Co2Pt2Cu5 (space group No. 44)
functional: r2SCAN
remark: another spin order may be lower
magnetic moment: 4.40 μB/formula unit

V6RhGa (space group No. 200)
functional: r2SCAN
magnetic moment: 0.00 μB per formula unit

Mg2ZnAs2 (space group No. 156)
functional: r²SCAN+rVV10
total spin moment: 0.00 μB per formula unit

ScTa2AlC2 (space group P63/mmc)
functional: PBEsol
magnetic moment per formula unit: 0.00 μB